Computed values

r2SCAN gives MgCdSi2P4 in I-4 a percentage change in lattice constant a for a volume change of 1% of 0.29 and a % change in c per 1% change in cell volume of 0.43.
HSE06+SOC predicts that electron transport in Bi4GeSTe6 in P-3m1 has a Seebeck coefficient (1e+18 cm⁻³ doping, 300 K) of -143 μV K⁻¹, a Seebeck coefficient (1e+19 cm⁻³ doping, 300 K) of -151 μV K⁻¹ and a Seebeck coefficient (1e+20 cm⁻³ doping, 300 K) of -43 μV K⁻¹.